glassy Si0.832N0.168:H (5 at.% H, mass density 2.418 g cm⁻³) by r2SCAN+rVV10 (remark: a learned potential made the glass) -> harmonic specific heat at 500 K 0.882 J/(g K), harmonic specific heat at 600 K 0.916 J/(g K)